First-principles data

compound  symmetry  system  method  remark  result
trigonal TiTeSe  P3m1, no. 156  -  r²SCAN+rVV10  -  formation energy -1.07 eV/atom
ZrPdGeSi  Pmn21  -  GGA-PBEsol  -  cell volume per atom 16.2 Å³/atom
orthorhombic Y4GeBiSe2  Imma, no. 74  under biaxial strain of -2% in the (001) plane  optPBE-vdW  -  density of states N(E) averaged over approximately EF ± 0.4 eV 0.287 states/eV per atom
Sb2Te  P21/m  -  rev-vdW-DF2  -  cell volume per atom 32.7 Å³/atom
Ti3SnO8  P2  -  r²SCAN  -  second-order elastic constant C46 -6.1 GPa
cubic CrW3  Fm-3m, no. 225  -  revTPSS  -  cell volume per atom 14.5 Å³/atom
RbAsCl4  C2  -  GGA-PBEsol  -  cell volume per atom 31.9 Å³/atom
rhombohedral InHg(0001) slab  R-3m, no. 166  terminated by Hg over In  r²SCAN  -  E_vac − EF 4.32 eV
orthorhombic Zn8Mg3La3  Immm, no. 71  -  r²SCAN  -  shear modulus G 30.8 GPa; Young's modulus 78.9 GPa; Poisson's coefficient ν 0.28; crystallographic density Dx 5.72 g/cm^3; K 60.1 GPa; universal anisotropy factor AU 0.57
orthorhombic PtPdIr2Ca4N4  Fmmm, no. 69  -  DFT-LDA  -  density of states N(E) averaged over approximately EF ± 0.4 eV 0.378 states/eV per atom
monoclinic Zn2MgSeO6  C2/c, no. 15  -  r²SCAN  -  electron mass 7° off the [10−1] direction 0.31 m₀; electron effective mass along b 0.34 m₀; me* (21° from c*) 0.38 m₀
Ca3YSc3Te8  R-3m  -  r²SCAN+rVV10  -  Vzz(Sc) -0.63 ×10²¹ V/m²; EFG asymmetry (Sc) 0.23; Sc quadrupolar coupling constant CQ (absolute value) 3.37 MHz; highest nuclear quadrupole resonance frequency of scandium 0.719 MHz
trigonal SnPb2SeTe2(11-20) slab  P3m1, no. 156  4.4 Å thick film  SCAN  doubtful: it includes the strain energy of another functional's geometry  surface formation energy 0.21 J m-2
tetragonal Au2ThSi2  I4/mmm, no. 139  -  r²SCAN  -  reflectivity at 450 nm 55 %; reflectivity at 550 nm 55 %; reflectivity at 633 nm 53 %; reflectivity at 650 nm 53 %
tetragonal AgSrSeF  P4/nmm, no. 129  hole carriers  HSE06 with spin–orbit coupling  -  maximum PF/τ at 300 K 8.4 ×10¹⁰ W/(m K² s); maximum PF/τ at 600 K 24 ×10¹⁰ W/(m K² s); maximum PF/τ at 900 K 39 ×10¹⁰ W/(m K² s)
tetragonal VTiSi  P4/nmm, no. 129  uniaxially strained by +2% along [100]  r²SCAN  -  lattice constant c 6.941 angstrom; crystallographic density Dx 4.896 g/cm^3; average nearest-neighbour interatomic distance 2.532 angstrom; shortest V nearest-neighbour distance 2.491 angstrom; distance from vanadium to the furthest atom in its first coordination sphere 2.542 angstrom; strain averaged over the two transverse directions -1.045 %
cubic SnIrZr6  Pm-3, no. 200  -  r²SCAN  -  ⟨q_Bader⟩(Zr) 0.74 e; ⟨q_Bader⟩(Ir) -2.77 e; ⟨q_Bader⟩(Sn) -1.67 e
rhombohedral BaMgSe2O8  R-3, no. 148  -  r²SCAN  -  shear modulus G 32.4 GPa; Young's modulus 80.3 GPa; Poisson's coefficient ν 0.24; crystallographic density Dx 4.49 g/cm^3; K 49.4 GPa; universal anisotropy factor AU 1.0
cubic FeMnNbGe  F-43m, no. 216  -  r²SCAN  -  formation energy -0.06 eV/atom
rhombohedral HfAg2TeO6  R3, no. 146  -  r²SCAN  -  minimum Te–O interatomic distance 1.93 angstrom; minimum Hf–O interatomic distance 2.06 angstrom; minimum Ag–O interatomic distance 2.39 angstrom
hexagonal SnCuDy3Se7  P63, no. 173  for T = 600 K  r²SCAN  -  phonon frequency below which 50% of the heat is carried 28 cm^-1; phonon frequency below which 90% of the heat is carried 91 cm^-1
orthorhombic TaScO4  Cmmm, no. 65  -  HISS  without LO-TO splitting  top zone-centre optical mode 859 cm^-1
monoclinic Au2AgCsSe2  C2/m, no. 12  -  LAK  -  calculated minimum vertical band gap 2.408 eV
trigonal Pt2La4I3  P-3m1, no. 164  -  r²SCAN+rVV10  -  Fermi-level density of states 0.73 per eV per atom